Compound & Symmetry & Theory & Excess of the least direct gap over the band gap by HSE06 with spin-orbit coupling [eV] & Narrowing of HSE06's band gap by spin-orbit coupling [eV] \\
\hline
CaGeO3 wollastonite & P-1 & HSE06 with spin-orbit coupling & 0.13 & 0.00 \\